According to r²SCAN, Ga2Ti43O22 [P3m1] has a density of 5.15 g/cm³, an energy above competing phases of 48 meV/atom, a cohesive energy of 5.96 eV/atom and a states at Fermi level of 0.31 per eV per atom.

At the r²SCAN level, Zr8CuAgGa2 [P422] shows a density of 7.125 g/cm³, a mean distance to the nearest neighbour of 2.760 Å, a lattice constant a of 6.877 Å, a lattice constant c of 5.129 Å, a mean distance from Cu to its 2 nearest neighbours of 2.564 Å and a mean distance from Ag to its 2 nearest neighbours of 2.564 Å.

According to r²SCAN, ordered Ta1.75Nb0.25Pt [I4mm] has a density of 17.27 g/cm³, a mean distance to the nearest neighbour of 2.735 Å, a lattice constant a of 4.747 Å, a lattice constant c of 18.27 Å, a mean distance from Nb to its 14 nearest neighbours of 3.041 Å and a mean distance from Ta to its 14 nearest neighbours of 3.020 Å.

According to r2SCAN+rVV10, amorphous Ge5Se78S17 (remark: a learned potential made the glass) has a density of 3.871 g/cm³, a Young's modulus of 11.460 GPa, a mean coordination of 2.097, a mean bond length of 2.316 Å and a formation energy of 0.047 eV/atom.

At the r2SCAN+U level, Ti5IrO12 [Cmmm] shows a density of 5.47 g/cm³ and a states at Fermi level of 0.067 per eV per atom.

At the r²SCAN level, MgSnP2 [I-42d] shows a density of 3.41 g/cm³, an energy above competing phases of -9 meV/atom and a cohesive energy of 3.35 eV/atom.

According to r²SCAN, Y3Co2Zn4 [P-6] has a density of 6.562 g/cm³, a mean distance to the nearest neighbour of 2.666 Å, a lattice constant a of 6.981 Å, a lattice constant c of 3.874 Å and a mean distance from the Zn site to its first shell of neighbours of 2.753 Å.

According to r2SCAN+rVV10, amorphous Mg30Sn28In23Si19 oxide (remark: a learned potential made the glass) has a density of 5.083 g/cm³, a Young's modulus of 113.804 GPa, a mean coordination of the cations of 5.180, a mean bond length of 2.013 Å and a formation energy of -2.309 eV/atom.

At the r2SCAN+rVV10 level, Nb2PdSe6 [C2/m] shows a density of 6.36 g/cm³, an energy above competing phases of -4 meV/atom, a cohesive energy of 4.61 eV/atom and a states at Fermi level of 0.17 per eV per atom.

According to HSE06+D3, Li2TeBr6 [P-31m] has a density of 4.020 g/cm³, a mean distance to the nearest neighbour of 2.709 Å, a lattice constant a of 6.758 Å, a lattice constant c of 6.484 Å and a mean distance from Br to its 3 nearest neighbours of 2.723 Å.

At the r²SCAN level, Ag2ZnHfTe4 [I-4] shows a density of 6.278 g/cm³, a mean distance to the nearest neighbour of 2.704 Å, a lattice constant a of 6.401 Å, a lattice constant c of 12.52 Å and a mean distance from the Hf site to its 4 nearest neighbours of 2.741 Å.

According to r2SCAN+rVV10, Ga12SbP11 [Cm] has a density of 4.34 g/cm³, an energy above competing phases of 34 meV/atom and a cohesive energy of 3.71 eV/atom.

According to r²SCAN, Ti3AlO [Cmcm] has a density of 4.52 g/cm³, an energy above competing phases of 2 meV/atom, a cohesive energy of 5.48 eV/atom and a states at Fermi level of 0.57 per eV per atom.

At the r2SCAN+rVV10 level, Ti16Ta10.1Al6.5O67.3 glass (remark: a learned potential made the glass) shows a density of 5.32 g/cm³.

According to r²SCAN, Y2NiGaSn5 [Amm2] has a density of 6.97 g/cm³, an energy above competing phases of 44 meV/atom, a cohesive energy of 4.04 eV/atom and a states at Fermi level of 0.35 per eV per atom.

At the r2SCAN+rVV10 level, germanium-antimony-tellurium glass (17 at.% Ge, 29 at.% Sb and 54 at.% Te) (remark: a learned potential made the glass) shows a density of 5.784 g/cm³, a Young's modulus of 24.105 GPa, a mean coordination of 2.830, a mean bond length of 2.844 Å and a formation energy of 0.026 eV/atom.

According to r²SCAN, Mg2ScCu3 [P4/mmm] has a density of 4.958 g/cm³, a mean distance to the nearest neighbour of 2.733 Å, a lattice constant a of 3.155 Å, a lattice constant c of 9.563 Å and a mean distance from the Cu site to its 14 nearest neighbours of 2.924 Å.

At the r²SCAN level, TiGaSb [P4/nmm] shows a density of 6.88 g/cm³, an energy above competing phases of 128 meV/atom, a cohesive energy of 3.70 eV/atom and a states at Fermi level of 0.82 per eV per atom.

According to r2SCAN+rVV10, Al23.1B12Ca6.2O58.8 glass (remark: a learned potential made the glass) has a density of 2.760 g/cm³, a Young's modulus of 89.454 GPa, a mean coordination of the cations of 4.360, a mean bond length of 1.848 Å and a formation energy of -3.057 eV/atom.

At the r²SCAN level, Mg7Se5Te2 [R3m] shows a density of 3.454 g/cm³, a mean distance to the nearest neighbour of 2.597 Å, a lattice constant a of 4.299 Å, a lattice constant c of 73.91 Å and a mean distance from the Mg site to its 4 nearest neighbours of 2.638 Å.

According to r2SCAN+rVV10, Hf3Cu3Sn3Sb [R3c] has a density of 10.55 g/cm³, an energy above competing phases of 76 meV/atom, a cohesive energy of 4.82 eV/atom and a states at Fermi level of 0.04 per eV per atom.

At the r2SCAN+rVV10 level, Zr2Se [P63/mmc] shows a density of 6.66 g/cm³, an energy above competing phases of 54 meV/atom, a cohesive energy of 5.92 eV/atom and a states at Fermi level of 0.46 per eV per atom.

According to PBEsol, AgIn2Ga [Cm] has a density of 8.024 g/cm³, a mean distance to the nearest neighbour of 2.801 Å, a lattice constant a of 5.763 Å, a lattice constant b of 3.339 Å, a lattice constant c of 8.972 Å and a β of the conventional cell of 102.5 °.

At the r2SCAN+rVV10 level, RhSi4O8N2Br [P21/m] shows a density of 2.94 g/cm³, an energy above competing phases of 98 meV/atom and a cohesive energy of 5.93 eV/atom.

At the HSE06 level, K2NaHfOF5 [I4mm] shows a density of 4.061 g/cm³, a mean distance to the nearest neighbour of 2.212 Å, a lattice constant a of 6.042 Å, a lattice constant c of 8.751 Å and a mean distance from the Hf site to its first shell of neighbours of 1.853 Å.

At the r²SCAN level, Ho3Ni6Si2 [Im-3m] shows a density of 9.20 g/cm³, an energy above competing phases of -14 meV/atom and a states at Fermi level of 0.25 per eV per atom.

At the r²SCAN level, Mo5Sn [Cmmm] shows a density of 10.15 g/cm³, a mean distance to the nearest neighbour of 2.725 Å, a lattice constant a of 4.469 Å, a lattice constant b of 13.49 Å, a lattice constant c of 3.247 Å and a mean distance from the Mo site to its first shell of neighbours of 2.920 Å.

According to r²SCAN, Mg2LuWO6 [R3] has a density of 7.409 g/cm³, a mean distance to the nearest neighbour of 2.013 Å, a lattice constant a of 5.281 Å, a lattice constant c of 14.01 Å and a mean distance from the Lu site to its 6 nearest neighbours of 2.243 Å.

According to r2SCAN+rVV10, Na3Sr4Al5 [P63/mmc] has a density of 2.69 g/cm³, an energy above competing phases of 83 meV/atom, a cohesive energy of 2.62 eV/atom and a states at Fermi level of 0.49 per eV per atom.

At the r²SCAN level, La2Al [Pnma] shows a density of 5.48 g/cm³.

At the r2SCAN+rVV10 level, Nb4HSe8 [P63/mmc] shows a density of 6.20 g/cm³ and a cohesive energy of 4.90 eV/atom.

At the r²SCAN level, Cu3SeS2 [Imm2] shows a density of 5.09 g/cm³, an energy above competing phases of 16 meV/atom, a cohesive energy of 3.60 eV/atom and a states at Fermi level of 0.81 per eV per atom.